First-principles data

Within hybrid DFT (HSE06), NaGaTeS [I212121] is found to have a calculated Eg of 3.01 eV. MnMg₁₄Y [Amm2] was studied in DFT (r2SCAN), where its density of states at the Fermi energy equals 0.47 per eV per atom. Ti/V site exchange in VTi₃N₄ [Cmmm] (charge: 0) was studied in DFT (r2SCAN), where its close anti-site pair energy equals 0.06 eV. Within DFT (r2SCAN), GaPt₂Mg₃Li₂ [P-4m2] is found to have a DOS at the Fermi level (SOC included) of 0.32 per eV per atom. Within DFT (r2SCAN), Ga₃Fe₂Mn [C2/m] is found to have a shear modulus μ of 65 GPa and a modulus of elasticity of 166 GPa. Within DFT (r2SCAN), LuAuIn [P-62m] (remark: metallic, and in good metals electrons carry most of the heat) is found to have a ratio of bulk modulus to shear modulus of 2.18, a longitudinal wave velocity of 3.60 km s⁻¹, a shear wave velocity of 1.92 km s⁻¹, a vm of 2.14 km s⁻¹, a Debye characteristic temperature of 229 K and a κ_min of 0.53 W/m·K. Within DFT (r2SCAN), Zn₃Pt₂MgLa₂ [Cm] is found to have an imaginary part of the interband dielectric function at 0.5 eV of 67, an imaginary part of the interband dielectric function at 0.75 eV of 39, an imaginary part of the interband dielectric function at 1 eV of 29, an imaginary part of the interband dielectric function at 1.25 eV of 22, an imaginary part of the interband dielectric function at 1.5 eV of 20 and an imaginary part of the interband dielectric function at 2 eV of 21. the (001) SnGe surface [P2₁] (d_slab = 15.1 Å, hydrogen termination) was studied in r²SCAN+D3(BJ)-ATM, where its calculated lowest direct bandgap equals 0.988 eV. Within DFT-PBEsol, LuBaTe₂H [P4/mmm] (at the lattice parameters of BaLuTe₂F) is found to have a GH of 25.20 GPa, a Hill-averaged Young's modulus of 62.47 GPa, an elastic stiffness coefficient c11 of 104.9 GPa, an elastic stiffness coefficient c12 of 22.60 GPa and an elastic stiffness coefficient c13 of 9.29 GPa. PbBa₂O₃ [P-1] was studied in DFT (r2SCAN), where its principal component of the electric field gradient at the lead site equals -40.1 ×10²¹ V/m² and its η of the EFG at Pb equals 0.38. Within DFT (r2SCAN), FeZr₂ [I4/mcm] is found to have an imaginary part of the interband dielectric function at 3 eV of 15 and an imaginary part of the interband dielectric function at 5 eV of 9.2. AlInNi₂Pt₂Ti₂ [P-4m2] was studied in DFT-PBEsol, where its lowest optical phonon frequency at Γ (imaginary shown as negative) equals 63.43 1/cm. Within DFT (r2SCAN), K3TaCl2F6 [P-3m1] is found to have a calculated lowest direct bandgap including spin-orbit interaction of 4.16 eV. Within r²SCAN+U shifted to the HSE06 gap, Rb₃CeP₂O₈ [P-3m1] is found to have a refractive index at 589 nm (E ⊥ c) of 1.60 and a refractive index at 589 nm for light polarized along c of 1.59. A N_Se center in BeHgSe₂ [Pna2₁] (site 4a: 0.05 0.6 0.67) was studied in r²SCAN with HSE06 band edges, where its transition level ε(+/−) measured from the VBM equals 0.24 eV and its transition level ε(+/−) measured down from the CBM equals 1.68 eV. Within DFT (r2SCAN), dilute-limit Cr incorporation in Ti₆Si₂B [P-62m] (remark: it replaces Ti) is found to have an enthalpy of solution at saturation of 0.47 eV, a solute misfit volume of -4.7 Å³ per solute atom and a magnetic moment of the solute atom of 2.1 μ_B.